DFT results

Formula & Space group & Case & Method & Average volume per atom [Å³ per atom] \\
\hline
ordered Hf$_{0.75}$Zr$_{0.25}$GeSb & I4mm & at 3 GPa & HISS & 20.0 \\
CBrN & Pmmn & at 2 GPa & HSE06+D3 & 19.7 \\
TlTeI$_{3}$ & P1 & - & r2SCAN+rVV10 & 41.3 \\
Na$_{4}$AgI$_{5}$ & Immm & - & DFT (r2SCAN) & 32.6 \\
Au$_{8}$Mn$_{3}$Cu & C2/m & - & HISS & 17.0 \\
HfOS & R-3m & - & r2SCAN+rVV10 & 16.5 \\
ZnInGaSnN4 & Pm & - & r2SCAN+SOC & 13.5 \\
IrAl & P2$_{1}$3 & - & DFT-PBEsol & 13.9 \\